Calculations on MgBr2(0001) on a LaSeF(10-12) substrate, fit 2 with r²SCAN+rVV10 with HSE06 band edges yield a valence band discontinuity ΔEv (positive if higher in MgBr2) of -2.89 eV and a conduction band discontinuity ΔEc (positive if higher in MgBr2) of 0.123 eV.
With r²SCAN+rVV10 with HSE06 band edges, we obtain for Fm-3m NaF(100) on I4/mmm CaO2(001) a valence band discontinuity ΔEv (positive if higher in NaF) of -3.23 eV and a conduction band discontinuity ΔEc (positive if higher in NaF) of 0.498 eV.
Calculations on La2O2S(0001) on a La2O2Se(0001) substrate, fit 3 with r²SCAN+rVV10 with HSE06 band edges yield a valence band discontinuity ΔEv (positive if higher in La2O2S) of -0.803 eV and a conduction band discontinuity ΔEc (positive if higher in La2O2S) of 0.0190 eV.
Calculations on LiBr(100) on an AgCl(100) substrate with r²SCAN+rVV10 with HSE06 band edges yield a valence band discontinuity ΔEv (positive if higher in LiBr) of -0.542 eV and a conduction band discontinuity ΔEc (positive if higher in LiBr) of 3.23 eV.
With r²SCAN+rVV10 with HSE06 band edges, we obtain for HfS2(0001) on a GeS(100) substrate a valence band discontinuity ΔEv (positive if higher in HfS2) of -1.25 eV and a conduction band discontinuity ΔEc (positive if higher in HfS2) of -1.09 eV.
With r²SCAN+rVV10 with HSE06 band edges, we obtain for P63/mmc Al5C3N(0001) on P42/mnm TiO2(110) a valence band discontinuity ΔEv (positive if higher in Al5C3N) of 2.48 eV and a conduction band discontinuity ΔEc (positive if higher in Al5C3N) of 1.40 eV.
With r²SCAN+rVV10 with HSE06 band edges, we obtain for rhombohedral Ga2O3(01-12) on a ZnGeN2(010) substrate a valence band discontinuity ΔEv (positive if higher in Ga2O3) of -1.59 eV and a conduction band discontinuity ΔEc (positive if higher in Ga2O3) of -0.22 eV.
With r²SCAN+rVV10 with HSE06 band edges, we obtain for AlAs(110) on a CaSe(100) substrate a valence band discontinuity ΔEv (positive if higher in AlAs) of 0.317 eV and a conduction band discontinuity ΔEc (positive if higher in AlAs) of -0.549 eV.
Calculations on P4/nmm PrOI(001) on F-43m GaAs(110), fit 2 with r²SCAN+rVV10 with HSE06 band edges (remark: 4f levels left out) yield a valence band discontinuity ΔEv (positive if higher in PrOI) of -1.69 eV and a conduction band discontinuity ΔEc (positive if higher in PrOI) of 1.32 eV.
With r²SCAN+rVV10 with HSE06 band edges, we obtain for HfSe3(001) on a SiSe2(110) substrate a valence band discontinuity ΔEv (positive if higher in HfSe3) of 0.533 eV and a conduction band discontinuity ΔEc (positive if higher in HfSe3) of -1.30 eV.
With r²SCAN+rVV10 with HSE06 band edges, we obtain for NaBr(100) on a SnO2(100) substrate, fit 2 a valence band discontinuity ΔEv (positive if higher in NaBr) of 1.46 eV and a conduction band discontinuity ΔEc (positive if higher in NaBr) of 3.94 eV.
Calculations on BAs(110) on a LaOF(100) substrate with r²SCAN+rVV10 with HSE06 band edges yield a valence band discontinuity ΔEv (positive if higher in BAs) of 1.02 eV and a conduction band discontinuity ΔEc (positive if higher in BAs) of -3.62 eV.
With r²SCAN+rVV10 with HSE06 band edges, we obtain for KCl(110) on a hexagonal CdSe(11-20) substrate, fit 2 a valence band discontinuity ΔEv (positive if higher in KCl) of -2.18 eV and a conduction band discontinuity ΔEc (positive if higher in KCl) of 2.95 eV.
Calculations on Pnnm OsP2(101) on I-42m Cu2CdSiTe4(001) with r²SCAN+rVV10 with HSE06 band edges yield a valence band discontinuity ΔEv (positive if higher in OsP2) of -0.219 eV and a conduction band discontinuity ΔEc (positive if higher in OsP2) of 0.0179 eV.
Calculations on BaMg2Sb2(0001) on a HfSe2(0001) substrate with r²SCAN+rVV10 with HSE06 band edges yield a valence band discontinuity ΔEv (positive if higher in BaMg2Sb2) of 0.730 eV and a conduction band discontinuity ΔEc (positive if higher in BaMg2Sb2) of 0.897 eV.
Calculations on AlAs(110) on a MgV2O6(001) substrate with r²SCAN+rVV10 with HSE06 band edges yield a valence band discontinuity ΔEv (positive if higher in AlAs) of 2.92 eV and a conduction band discontinuity ΔEc (positive if higher in AlAs) of 0.916 eV.
Calculations on I-42d ZnSnP2(110) on Fddd Ag2SO4(011) with r²SCAN+rVV10 with HSE06 band edges yield a valence band discontinuity ΔEv (positive if higher in ZnSnP2) of 1.54 eV and a conduction band discontinuity ΔEc (positive if higher in ZnSnP2) of 0.09 eV.
With r²SCAN+rVV10 with HSE06 band edges, we obtain for TmOI(001) on a Cu2CdSnS4(001) substrate (remark: 4f levels left out) a valence band discontinuity ΔEv (positive if higher in TmOI) of -1.45 eV and a conduction band discontinuity ΔEc (positive if higher in TmOI) of 1.49 eV.
With r²SCAN+rVV10 with HSE06 band edges, we obtain for R-3m NaHoS2(0001) on Pmn21 Cu2CdSiSe4(010) (remark: 4f levels left out) a valence band discontinuity ΔEv (positive if higher in NaHoS2) of 1.15 eV and a conduction band discontinuity ΔEc (positive if higher in NaHoS2) of 2.69 eV.
Calculations on BiI3(0001) on an In2Ge2O7(010) substrate with r²SCAN+rVV10 with HSE06 band edges yield a valence band discontinuity ΔEv (positive if higher in BiI3) of 0.895 eV and a conduction band discontinuity ΔEc (positive if higher in BiI3) of -0.980 eV.
With r²SCAN+rVV10 with HSE06 band edges, we obtain for Li2S(111) on a Rb2PtCl6(111) substrate a valence band discontinuity ΔEv (positive if higher in Li2S) of 2.06 eV and a conduction band discontinuity ΔEc (positive if higher in Li2S) of 3.36 eV.
With r²SCAN+rVV10 with HSE06 band edges, we obtain for Fm-3m BaO(100) on I4/mmm Sr2ZnN2(001), fit 2 a valence band discontinuity ΔEv (positive if higher in BaO) of -1.85 eV and a conduction band discontinuity ΔEc (positive if higher in BaO) of -0.249 eV.
With r²SCAN+rVV10 with HSE06 band edges, we obtain for Pnma CaTiO3(100) on R3c BiAlO3(11-20) a valence band discontinuity ΔEv (positive if higher in CaTiO3) of -0.533 eV.
Calculations on MnO2(100) on a PbS(100) substrate with r²SCAN+rVV10 with HSE06 band edges yield a valence band discontinuity ΔEv (positive if higher in MnO2) of -1.79 eV and a conduction band discontinuity ΔEc (positive if higher in MnO2) of -0.455 eV.
Calculations on CaSe(100) on a Ba3In2O6(001) substrate with r²SCAN+rVV10 with HSE06 band edges yield a valence band discontinuity ΔEv (positive if higher in CaSe) of 1.95 eV and a conduction band discontinuity ΔEc (positive if higher in CaSe) of 2.68 eV.
Calculations on PbI2(0001) [4H polytype] on a rhombohedral Al2O3(0001) substrate with r²SCAN+rVV10 with HSE06 band edges yield a valence band discontinuity ΔEv (positive if higher in PbI2) of -0.140 eV and a conduction band discontinuity ΔEc (positive if higher in PbI2) of -6.14 eV.
Calculations on CdSnAs2(100) on an AgGaSe2(101) substrate with r²SCAN+rVV10 with HSE06 band edges yield a valence band discontinuity ΔEv (positive if higher in CdSnAs2) of 0.21 eV and a conduction band discontinuity ΔEc (positive if higher in CdSnAs2) of -0.99 eV.
With r²SCAN+rVV10 with HSE06 band edges, we obtain for P63/mmc Sc2O2S(0001) on Fm-3m GeTe(100) a valence band discontinuity ΔEv (positive if higher in Sc2O2S) of -1.59 eV and a conduction band discontinuity ΔEc (positive if higher in Sc2O2S) of 1.38 eV.
Calculations on Ba4Ta2O9(10-10) on an InP(110) substrate with r²SCAN+rVV10 with HSE06 band edges yield a valence band discontinuity ΔEv (positive if higher in Ba4Ta2O9) of -1.04 eV and a conduction band discontinuity ΔEc (positive if higher in Ba4Ta2O9) of 3.17 eV.
With r²SCAN+rVV10 with HSE06 band edges, we obtain for trigonal La2O3(0001) on a KLaTe2(10-14) substrate a valence band discontinuity ΔEv (positive if higher in La2O3) of -2.03 eV and a conduction band discontinuity ΔEc (positive if higher in La2O3) of 1.29 eV.
With r²SCAN+rVV10 with HSE06 band edges, we obtain for RbDyO2(0001) on a Te4O9(0001) substrate (remark: 4f levels left out) a valence band discontinuity ΔEv (positive if higher in RbDyO2) of 1.97 eV and a conduction band discontinuity ΔEc (positive if higher in RbDyO2) of 3.38 eV.
With r²SCAN+rVV10 with HSE06 band edges, we obtain for AgIn5Se8(001) on a Cu2ZnGeSe4(001) substrate a valence band discontinuity ΔEv (positive if higher in AgIn5Se8) of -1.16 eV and a conduction band discontinuity ΔEc (positive if higher in AgIn5Se8) of -0.778 eV.